According to r2SCAN, Al2SbO6 (space group P42/mnm, #136) has a ⟨V_Bader⟩(Al) of 3.2 Å3, a ⟨V_Bader⟩(Sb) of 8.7 Å3 and a ⟨V_Bader⟩(O) of 12.3 Å3.
At the r2SCAN+U level, Ag3CuRh2O6 (space group C2/m, #12) shows a ⟨V_Bader⟩(Ag) of 18.5 Å3, a ⟨V_Bader⟩(Cu) of 8.3 Å3, a ⟨V_Bader⟩(Rh) of 11.4 Å3 and a ⟨V_Bader⟩(O) of 10.4 Å3.
At the r2SCAN level, YPd4GaAl2 (space group R-3m, #166) shows a σ_abs/V for a small spherical nanoparticle in water at λ = 400–700 nm of 32 μm²/μm³ and a σ_abs/V for a small spherical nanoparticle in water at λ = 700–1350 nm of 3.2 μm²/μm³.
According to HSE06+D3, zinc-blende gallium antimonide (space group F-43m, #216) has a static k value of 14.2. Measurements on GaSb (F-43m) find a static permittivity of 15.7 (zincblende, 298 K).
According to r2SCAN+SOC, CaCuSbTe3 (space group P21/m, #11) has a spin-orbit-induced spin splitting in the valence band of 0.00 meV, a linear-in-k valence-band spin-splitting parameter of 0.00 eV Å, a CB spin splitting of 0.00 meV and a spin-splitting coefficient αCB of 0.00 eV Å.
According to PBEsol+DMFT, Ti4O5 (space group I4/m, #87) has a maximum dynamically screened moment of a d shell in the paramagnetic state of 0.171 Bohr magnetons, a largest equal-time local magnetic moment of any d shell of 1.434 Bohr magnetons and a quasi-particle mass in units of the bare band mass of 1.356.
According to r2SCAN, HfMoNiB2 (space group Imm2, #44) has an enthalpy of formation of -0.62 eV/atom.
At the r2SCAN+SOC level, n-type conduction in Bi2Te2S (space group P21/m, #11) (remark: The undoped crystal's own electrons and holes change the coefficient by 10 μV/K or more up to 10¹⁹ per cm³ at 300 K, up to 10²⁰ at 600 K and up to 10²⁰ at 900 K, and the second set's often at heavier doping and lower temperature too. Those values hang on the gap, and on giving electrons and holes the same relaxation time. r2SCAN usually makes a gap too narrow. HSE06 gives these bands a gap of 0.18 eV) shows a peak thermoelectric power factor per relaxation time at room temperature of 23 ×10¹⁰ W/(m K² s), a peak thermoelectric power factor per relaxation time at 600 K of 48 ×10¹⁰ W/(m K² s) and a peak thermoelectric power factor per relaxation time at 900 K of 62 ×10¹⁰ W/(m K² s).
At the r2SCAN level, the MgAgCl3(11-20) surface (space group R-3, #148) (6.5 Å film) shows an average nearest-neighbor distance ⟨dNN⟩ of 2.451 Å, a slab thickness d between the centres of the outermost atoms of 6.068 Å and a shortest interatomic distance d_min of 2.394 Å.
According to r2SCAN, stannite-type copper zinc germanium selenide (-3.6% uniaxial strain along [100], other dimensions held) (remark: without LO-TO splitting) has a highest phonon wavenumber at q = 0 (without LO–TO splitting) of 278 cm^-1.
According to r2SCAN, the Rb2MgClBr3(100) surface (space group Immm, #71) (5.0 Å film) has a surface electron affinity (EA) of 1.55 eV.
At the r2SCAN+U level, NiCoTeO6 (space group P42nm, #102) shows a convex hull distance ΔE_hull of 48 meV per atom, a ρ of 6.27 g/cm³ and a formation energy per atom including spin-orbit coupling of -1.097 eV/atom.